Calculated properties

orthorhombic Ba3SnS4 (barium tin sulfide) (space group #25), at 6 GPa
functional: GGA-PBEsol
lowest optical phonon at the zone centre (negative if imaginary): 30.43 cm⁻¹
mean electronic relative permittivity: 8.128
long-wavelength refractive index (mean over directions): 2.851

antiferroelectric CNNa
functional: GGA-PBEsol
lowest optical phonon at the zone centre (negative if imaginary): 69.60 cm⁻¹

ScAlO3 (space group P21/m), +1.5% biaxial strain in the (100) plane
functional: GGA-PBEsol
lowest optical phonon at the zone centre (negative if imaginary): 123.2 cm⁻¹
mean electronic relative permittivity: 3.578
long-wavelength refractive index (mean over directions): 1.891

Ge2NiCl6 (space group P-3)
functional: LDA
lowest optical phonon at the zone centre (negative if imaginary): 80.13 cm⁻¹

VC (space group Cmcm), on the lattice of VB
functional: PET-OMat-S (machine-learned potential)
lowest optical phonon at the zone centre (negative if imaginary): 187.1 cm⁻¹

rhombohedral Ta-Nb compound Ta6Nb (space group #148)
functional: HSE06
lowest optical phonon at the zone centre (negative if imaginary): 74.03 cm⁻¹

tetragonal La-Ta-Nb-Ir compound LaTaNbIr2 (space group #119)
functional: PET-OMAD-S (machine-learned potential)
lowest optical phonon at the zone centre (negative if imaginary): 86.29 cm⁻¹

trigonal CdSSeZn (space group #156)
functional: GGA-PBEsol
lowest optical phonon at the zone centre (negative if imaginary): 26.10 cm⁻¹

Te4Sb3AsCl4 (space group Cm), -2% biaxial strain in the (001) plane
functional: rVV10
lowest optical phonon at the zone centre (negative if imaginary): 38.12 cm⁻¹

PbSnSe2 (space group R3m)
functional: SevenNet-0 (machine-learned potential)
lowest optical phonon at the zone centre (negative if imaginary): 30.89 cm⁻¹

antifluorite Li2Te (space group #225), -1% biaxial strain in the (001) plane
functional: PBEsol+D3(BJ)
lowest optical phonon at the zone centre (negative if imaginary): 297.5 cm⁻¹

Pb2CaS3 (space group P-3m1)
functional: LDA
lowest optical phonon at the zone centre (negative if imaginary): 50.76 cm⁻¹

orthorhombic AsNb5Sb5Ta (space group #44)
functional: MACE-MPA-0 (machine-learned potential)
lowest optical phonon at the zone centre (negative if imaginary): 45.79 cm⁻¹

Ta2Ti2GeSi (space group P4mm)
functional: GGA-PBEsol
lowest optical phonon at the zone centre (negative if imaginary): 83.65 cm⁻¹
resistivity from phonons at 300 K (in the basal plane): 14.05 μΩ cm
resistivity from phonons at 300 K (along c): 41.63 μΩ cm
electron-phonon coupling constant λ: 0.277
electrons' mean free path at 300 K: 7.520 nm

orthorhombic B5N4Sb (space group #44)
functional: GGA-PBEsol
lowest optical phonon at the zone centre (negative if imaginary): -542.2 cm⁻¹

high-temperature tetragonal NbO5P
functional: HSE06
lowest optical phonon at the zone centre (negative if imaginary): 50.43 cm⁻¹